{"formula": "bixbyite diindium trioxide", "sg": "Ia-3", "case": "nearest-neighbor Ga_In–H_i pair", "xc": "HSE", "remark": "shallow levels aren't counted", "stable charge state for all Fermi levels in the gap [e]": 1}
{"formula": "zincblende Si0.5Ge0.5", "case": "nearest-neighbor As_Si–B_Si pair, alloy in an ordered configuration", "xc": "HSE", "remark": "As_Si–B_Si(0) can rearrange into a lower defect; shallow levels aren't counted", "stable charge state for all Fermi levels in the gap [e]": 0}
{"formula": "cubic BAs", "sg": "F-43m", "case": "C on As's site next to Si on As's site", "xc": "HSE", "remark": "shallow levels aren't counted", "stable charge state for all Fermi levels in the gap [e]": -2}
{"formula": "3C-carborundum", "sg": "F-43m", "case": "nearest-neighbor Al_Si–O_C pair", "xc": "HSE", "remark": "shallow levels aren't counted", "stable charge state for all Fermi levels in the gap [e]": 1}
{"formula": "zinc-blende CdTe", "sg": "F-43m", "case": "In on Cd's site next to Na on Cd's site", "xc": "HSE", "remark": "shallow levels aren't counted", "stable charge state for all Fermi levels in the gap [e]": 0}